crystal, symmetry, functional, σ_abs/V for a small spherical nanoparticle in water at λ = 400–700 nm [μm²/μm³], σ_abs/V for a small spherical nanoparticle in water at λ = 700–1350 nm [μm²/μm³]
Pd4PtIn, Cmmm, DFT (r2SCAN), 18, 3.6
LaPdPtSi, "P4/nmm, tetragonal", DFT (r2SCAN), 17, 9.3
Y2Ir2Ga, "C2/c, monoclinic", DFT (r2SCAN), 15, 5.5
La2MnAgC, "P4/mmm, tetragonal", DFT (r2SCAN), 21, 8.4
Ti2CuZn, "P4/mmm, tetragonal", DFT (r2SCAN), 17, 7.9
Sr2IrZn, "Amm2, orthorhombic", DFT (r2SCAN), 20, 7.1
Sr3La3Au4, "Amm2, orthorhombic", DFT (r2SCAN), 40, 6.0
HfTa3N6, P21/m, DFT (r2SCAN), 6.3, 6.6
Ti2PdN, "R3m, rhombohedral", DFT (r2SCAN), 15, 5.1
Ru, "P63/mmc, hexagonal", DFT (r2SCAN), 5.5, 2.1
IrO2F, "Cc, monoclinic", DFT (r2SCAN), 22, 11
Zr2Ir3In2, "R-3m, rhombohedral", DFT (r2SCAN), 12, 5.3